Simulation summary

r2SCAN predicts that Mg2BiNa3O6 (space group C2/m) has a unit-cell volume (Z = 2) of 271.0 Å³ and a volume per atom of 11.29 Å³. r2SCAN+rVV10 gives K5SbO4Br2 (space group Amm2) a cell volume V (Z = 2) of 571.2 Å³. r2SCAN gives Nb3Ba2O9 (space group P4/mmm) a cell volume V (14 atoms) of 197.4 Å³. PBEsol predicts that Ge2SnS2Se (space group Cm) has a unit cell volume of 259.1 Å³ and a number of atoms in the cell of 12. r2SCAN gives Nb2HfSrO8 (space group P-3m1) a conventional cell volume (12 atoms) of 203.6 Å³. r2SCAN+rVV10 predicts that GaCd2CuTe4 (space group I-42m) has a unit-cell volume (Z = 2) of 489.3 Å³ and a volume per atom of 30.58 Å³. r2SCAN gives AlLiSiO4 (space group I2_12_12_1) a unit cell volume of 283.6 Å³ and a number of atoms in the cell of 28. r2SCAN gives USF (space group P4/nmm) a unit cell volume of 108.8 Å³ and a number of atoms in the cell of 6. MACE-MPA-0 (machine-learned potential) gives TiPd (space group P21/m) (remark: doubtful) a unit cell volume (Z = 2) of 62.34 Å³. PBEsol predicts that CaZn2As2 (space group P-3m1) has a unit-cell volume (5 atoms) of 101.5 Å³. r2SCAN predicts that W2ThO8 (space group C2/c) has a volume of the conventional unit cell of 677.2 Å³ and a number of atoms in the cell of 44. r2SCAN+rVV10 predicts that BaCr2Te2 (space group I4/mmm) has a conventional cell volume of 274.8 Å³ and a number of formula units Z of 2. SCAN gives rock-salt BaS (space group Fm-3m) a volume of the unit cell of 264.1 Å³, a number of atoms in the cell of 8 and a volume per atom of 33.01 Å³. rev-vdW-DF2 predicts that MoWSe4 (space group P-6m2) has a conventional cell volume of 123.3 Å³ and a number of formula units Z of 1. MS1 predicts that AlAgIrMg (space group F-43m) has a conventional cell volume (16 atoms) of 241.0 Å³. r2SCAN+rVV10 gives Co6TaZrSc4 (space group I4/mmm) a cell volume (Z = 2) of 369.5 Å³.